DFT results

crystal, symmetry, functional, energy above hull (E_hull) [meV/atom], cohesion energy [eV atom⁻¹], ρ [g/cm3]
InCuF6, R-3, r2SCAN meta-GGA, 9, 3.67, 4.87